DFT results

Q: What does HSE06 + SOC give for holes in orthorhombic ZnBeTe₂ (#31)?
A: The thermopower S with 1e+18 carriers/cm³ at room temperature is 375 μV K⁻¹, the thermopower S with 1e+19 carriers/cm³ at room temperature is 191 μV K⁻¹, the thermopower S with 1e+20 carriers/cm³ at room temperature is 74 μV K⁻¹ and the thermopower S with 1e+21 carriers/cm³ at room temperature is 27 μV K⁻¹.

Task: estimate the HSE result for tetragonal BaO2 (I4/mmm) (remark: doubtful: two programs disagree under PBEsol).
Answer: hole effective mass (harmonic mean over directions) 2.773 m_e

Task: estimate the r²SCAN with HSE06 band edges result for a F-site vacancy in orthorhombic palladium tetrafluoride (#43) (16b site (0.11, 0.09, 0.78), in equilibrium with the compound's decomposition products).
Answer: defect formation energy ΔHD,q (q = 0, EF = EV) 0.65 eV and defect formation energy ΔHD,q (q = -1, EF = EV) 3.36 eV

Task: estimate the r²SCAN+U result for tetragonal Rb₂CoF₄ (#139) (calculated at 300 K).
Answer: κL along a in a single 100 nm grain 2.1 W/(m K), intragranular κ_lat along the b axis (grain size 100 nm) 2.1 W/(m K) and lattice thermal conductivity κL of an individual 100 nm crystallite along the c axis 1.1 W/(m K)

Q: What does GGA-PBEsol give for SrRhSn (P4/nmm)?
A: The average volume per atom is 25.0 Å^3/atom.

Task: estimate the HSE result for rhombohedral LaNaS₂ (#160) (at the lattice parameters of LaInS₂).
Answer: computed energy band gap 3.66 eV

Q: What does HSE give for Li at the Zn position in wurtsalt ZnZrN₂?
A: The (0/-) level relative to the valence band maximum is 0.00 eV and the (0/-) level's depth below the conduction band minimum is 3.21 eV.

Task: estimate the r²SCAN result for monoclinic cesium lithium chromate (#14) (remark: without LO-TO splitting).
Answer: highest Γ-point phonon frequency 985 cm-1

Q: What does r²SCAN+U give for KV(SO4)2 (C2/m) (at 300 K)?
A: The volumetric heat capacity at constant volume is 1.97 MJ/(m³ K).

Q: What does r²SCAN with HSE06 band edges give for a Ce-site vacancy in triclinic CeHf₃O₈ (#2) (under the most favorable growth conditions for the defect)?
A: The formation energy with the Fermi level at midgap is 5.25 eV.

Task: estimate the r²SCAN result for orthorhombic Y₂NiRh₂Si₃ (#38).
Answer: formation energy from the elements -1.08 eV atom⁻¹

Task: estimate the GGA-PBEsol result for Cs2NaInBr4 (P2/m) (remark: without LO-TO splitting).
Answer: highest Γ-point phonon frequency 118 cm-1

Q: What does r²SCAN+U shifted to the HSE06 gap give for rhombohedral Sr₃NiPtO₆ (#167)?
A: The refractive index n (λ → ∞) is 2.06, the high-frequency dielectric constant ε∞ is 4.24, the optical constant n at 589 nm is 2.11, the optical anisotropy Δn in the long-wavelength limit is 0.094, the birefringence at 589 nm is 0.106 and the Vd is 30.

Task: estimate the r²SCAN result for tetragonal ZnBeO₂ (#122).
Answer: average volume per atom 9.0 Å^3/atom

Q: What does r²SCAN+rVV10 give for tetragonal GeS2 (I-42d)?
A: The ρ is 3.25 g cm⁻³, the energy relative to competing phases is -118 meV per atom and the E_coh per atom is 3.80 eV atom⁻¹.
In experiments on GeS2 (orthorhombic, Fdd2), the density is 2.94 g/cm³ (287 K). In experiments on GeS2 (phase not stated), the cohesive energy is 3.63 eV per atom (heats of formation).

Q: What does r²SCAN give for monoclinic Mg₂HfZrN₄ (#10) (calculated at 300 K)?
A: The phonon frequency at which cumulative κ_lat reaches 50% of the total is 82 cm-1 and the phonon frequency at which cumulative κ_lat reaches 90% of the total is 281 cm-1.